Calculated properties

NbAg3Se3Te (space group R3m, No. 160) by GGA-PBEsol => conventional cell volume (hexagonal axes, 24 atoms) 689.7 Å³, volume per atom 28.74 Å³